First-principles data

| compound | symmetry | method | birefringence Δn | n |
|---|---|---|---|---|
| BaZrSb$_{2}$O$_{6}$ | P$\bar{3}$m1, trigonal | r2SCANh, of the electrons alone, at long wavelengths | 0.093 | 1.910 |
| Ti2SnO5 | Cmcm | r2SCAN, of the electrons alone, at long wavelengths | 0.341 | 2.795 |
| CaGa$_{2}$S$_{4}$ | Fddd, orthorhombic | r2SCANh, of the electrons alone, at long wavelengths | 0.220 | 2.231 |
| InAlN2 | Pna21 | r2SCANh, of the electrons alone, at long wavelengths | 0.061 | 2.283 |
| Mg3Al2Si6O18 | Cccm | r2SCAN, of the electrons alone, at long wavelengths | 0.009 | 1.528 |
| MgZnSi$_{2}$P$_{4}$ | I$\bar{4}$, tetragonal | HSEsol, of the electrons alone, at long wavelengths | 0.011 | 2.882 |
| SrLaZnRuO$_{6}$ | Pc, monoclinic | HSE06, on the structure from r2SCAN, of the electrons alone, at long wavelengths | 0.024 | 2.305 |